Calculated properties

linear response in r2SCAN run on YSc2S3 (space group No. 164) finished: electron-phonon coupling λ = 0.80
linear response in PBEsol run on Sc8C2N3 (space group C2/m) finished: electron-phonon coupling λ = 0.54
linear response in r2SCAN run on Pb2La4I3 (space group No. 164) finished: electron-phonon coupling λ = 0.27
linear response in r2SCAN run on AcGe3 (space group P63/mmc) finished: electron-phonon coupling λ = 0.79
linear response in r2SCAN run on Zr2NiGe2 (space group No. 12) finished: electron-phonon coupling λ = 0.47
linear response in r2SCAN run on Nb4AlC3 MAX phase finished: electron-phonon coupling λ = 0.38
linear response in r2SCAN run on Zr5Zn2 (space group I4/mmm), spin-orbit: if heavy finished: electron-phonon coupling λ = 0.78
linear response in r2SCAN run on Ba3GaGe3 (space group No. 44) finished: electron-phonon coupling λ = 0.68
linear response in r2SCAN run on Y5ZnS4 (space group No. 87) finished: electron-phonon coupling λ = 0.24